| formula | space group | system | functional | electronic heat capacity coefficient γ [mJ/(mol K²)] |
|---|---|---|---|---|
| ScNbP2 | R-3m | - | PBEsol+DMFT | 4.120 |
| LaNiIn₂Si | Imm2, No. 44 | - | PBEsol+DMFT | 3.405 |
| Mg₃Rh₂NiIn₃ | P6̄2m, No. 189 | (101̄0) face, film thickness 6.5 Å | PBEsol+DMFT | 12.888 |
| LaRhSi₂ | Cmcm, No. 63 | - | PBEsol+DMFT | 5.232 |
| Ni2AuTe6 | P-31m | - | PBEsol+DMFT | 12.798 |
| Ti₃Au | P4/mmm, No. 123 | - | PBEsol+DMFT | 14.240 |
| PdNi₅ | C2/m, No. 12 | - | PBEsol+DMFT | 143.64 |
| Sc₃CoCu₂ | P4/mmm, No. 123 | - | PBEsol+DMFT | 13.566 |